{"formula": "CuPaCl6", "sg": "R-3", "xc": "PBEsol", "ε(0)": 9.7}